Compound; Space group; Case; Theory; Frequency below which heat is carried in 100 nm grains (50%) [cm-1]; Frequency below which heat is carried in 100 nm grains (90%) [cm-1]
Na2BaCuV2O8; C2/c; at 300 K; r2SCAN; 57; 214
SrGa2SnO6; R-3; at 300 K; r2SCAN; 77; 230
KSbO3; R-3; at 300 K; r2SCAN; 75; 277
CoBaOS; #63; at T = 600 K; r2SCAN; 59; 221
Hf2SeS3; #164; at T = 300 K; r2SCAN+rVV10; 55; 118
ZrNF; P21/c; at 300 K; r2SCAN; 125; 531
GeO; #19; at T = 600 K; r2SCAN; 52; 211
Sr2YbSbO6; P21/c; at 300 K; r2SCAN; 71; 189
BeHgS2; #122; at T = 600 K; r2SCAN; 60; 241
FeLi2SiO4; #14; at T = 600 K; r2SCAN+U; 79; 204
MgBaTe2O7; #40; at T = 600 K; r2SCAN; 65; 318
CsGdZnTe3; Cmcm; at 300 K; r2SCAN+rVV10; 36; 89
BaGeTeO6; P-6c2; at 300 K; r2SCAN; 86; 297
ErCoO3; Pnma; at 300 K; r2SCAN+U; 89; 308
In4MnCuS8; #160; at T = 600 K; r2SCAN; 43; 116
CoSrN3; #12; at T = 300 K; r2SCAN; 49; 125